Simulation summary

At the r2SCAN level, Ir1 Ta3 Zr2 (P6_3/mmc) shows a V_zz(Zr) of -4.87 ×10²¹ V/m², an EFG asymmetry (Zr) of 0.00, a magnitude of C_Q(Zr) of 20.7 MHz, a highest ν_NQR(Zr) of 6.21 MHz and a V_zz(Ta) of 9.27 ×10²¹ V/m². According to r2SCAN, Al1 N2 Ti4 Zn1 (P-6m2) has a V_zz(Zn) of -9.76 ×10²¹ V/m², an EFG asymmetry (Zn) of 0.00, a magnitude of C_Q(Zn) of 28.8 MHz, a highest ν_NQR(Zn) of 8.64 MHz, a V_zz(Al) of -4.15 ×10²¹ V/m² and an EFG asymmetry (Al) of 0.00. At the r2SCAN+rVV10 level, Ca1 O2 Tl2 (R-3m) shows a V_zz(Tl) of -16.4 ×10²¹ V/m², an EFG asymmetry (Tl) of 0.00, a V_zz(Ca) of 1.11 ×10²¹ V/m², an EFG asymmetry (Ca) of 0.00, a magnitude of C_Q(Ca) of 1.10 MHz and a highest ν_NQR(Ca) of 0.235 MHz. At the r2SCAN level, Ti1 Zr3 (Imm2) shows a V_zz(Ti) of 2.02 ×10²¹ V/m², an EFG asymmetry (Ti) of 0.61, a magnitude of C_Q(Ti) of 12.0 MHz and a highest ν_NQR(Ti) of 2.48 MHz. At the r2SCAN level, Ge1 Mn1 (P2_13) shows a V_zz(Mn) of 1.43 ×10²¹ V/m², an EFG asymmetry (Mn) of 0.48, a magnitude of C_Q(Mn) of 11.4 MHz, a highest ν_NQR(Mn) of 3.28 MHz, a V_zz(Ge) of -9.25 ×10²¹ V/m² and an EFG asymmetry (Ge) of 0.27. At the r2SCAN level, Zr3Fe (Pnma) shows a V_zz(Fe) of 6.31 ×10²¹ V/m² and an EFG asymmetry (Fe) of 0.40. At the r2SCAN+rVV10 level, C14H14Mn2NO8P (P-1) shows a V_zz(N) of -5.54 ×10²¹ V/m², an EFG asymmetry (N) of 0.15, a magnitude of C_Q(N) of 2.74 MHz, a highest ν_NQR(N) of 2.15 MHz, a V_zz(P) of 13.6 ×10²¹ V/m² and an EFG asymmetry (P) of 0.73. According to r2SCAN, Au4 La1 Sr3 (Im-3m) has a V_zz(Sr) of -0.56 ×10²¹ V/m², an EFG asymmetry (Sr) of 0.00, a magnitude of C_Q(Sr) of 4.11 MHz, a highest ν_NQR(Sr) of 0.685 MHz and a V_zz(La) of 0.00 ×10²¹ V/m².